Simulation summary

formula & space group & case & functional & result \\
\hline
magnesium gold germanide (Mg$_{3}$Au$_{4}$Ge) & R$\bar{3}$m, #166 & - & DFT-r2SCAN & optical dielectric constant (real part, 633 nm) -24; ε″(633 nm) 31 \\
CsSiTe$_{3}$ & P$\bar{1}$, #2 & - & DFT-r2SCAN & lowest zone-center optical phonon frequency (negative if imaginary) 34.28 cm^-1 \\
tetragonal InTlSe$_{2}$ & I4/mcm, #140 & carriers: both & HSE06 with spin-orbit coupling where it matters & conduction-band effective mass 0.43 m0 \\
Zr$_{6}$NiAl$_{2}$ intermetallic & P$\bar{6}$2m, #189 & (0001) facet, Zr$_{3}$Al$_{2}$ termination above Zr$_{3}$Ni & DFT-r2SCAN & vacuum work function 3.32 eV \\
HfTiAg$_{3}$ intermetallic & P4mm, #99 & cell parameters taken from HfTiCu$_{3}$ & DFT-PBEsol & net magnetic moment μ 0.04 Bohr magnetons per atom \\
Mo6CuAg & Pm-3 & - & DFT-PBEsol & bulk elastic modulus 248 GPa \\
La$_{2}$TeF$_{4}$ & R$\bar{3}$m, #166 & temperature: 600 K & DFT-r2SCAN & κ$_{L}$ along a 1.6 W/mK; lattice thermal conductivity along [010] 1.6 W/mK; κ$_{ph}$ ∥ c 1.3 W/mK \\
alpha-Hf(HPO$_{4}$)$_{2}$·H$_{2}$O & - & - & r2SCAN+rVV10 & average atomic basin volume of hafnium from Bader analysis 9.8 Å³; average atomic basin volume of hydrogen from Bader analysis 1.9 Å³; average atomic basin volume of phosphorus from Bader analysis 2.7 Å³; average atomic basin volume of oxygen from Bader analysis 16.3 Å³ \\